formula & symmetry & theory & E$_{hull}$ [meV per atom] & energy of cohesion [eV/atom] & DOS at E$_{F}$ [per eV per atom] & unrenormalised electronic heat capacity coefficient [mJ/(mol K²)] & ρ [g/cm³] \\
\hline
Ba$_{3}$Zn$_{3}$Si$_{2}$ & Cmcm & DFT-r2SCAN & 62 & 2.83 & 0.52 & 9.84 & 4.78 \\